DFT results

K4 O7 V2 (C2, #5) was studied in r2SCAN, where its volume of the conventional unit cell (26 atoms) equals 450.3 Å³ and its volume per atom equals 17.32 Å³.